Crystal	Space group	Case	Method	Remark	Result
Si₂S₃O	C2, monoclinic	under biaxial strain of +3% in the (010) plane, other dimensions fixed	HSE06+BSE	-	ground-state direct-exciton binding energy 0.614 eV; E_X (lowest bright state) 3.864 eV; n at 589 nm including e–h interaction 2.254
GaRu₄Nb₃	R3̄m, rhombohedral	-	r2SCAN	-	calculated energy band gap 0.00 eV
Ag₃Au₁₂Ti	P4/mmm, tetragonal	neutral missing silver atom (V_Ag) (site 1 of 2), 32-atom supercell	r2SCAN	-	average displacement of first-nearest-neighbor atoms away from the defect site -0.046 Å; largest host-atom relaxation distance 0.072 Å
Ba3CrNb32O56	P1	-	r2SCAN	the magnetic order is undecided	net magnetization 0.04 μB/atom